Calculated properties

- RbPbPO<sub>4</sub> (space group P2<sub>1</sub>/m): r²SCAN electron effective mass m* 0.85 m0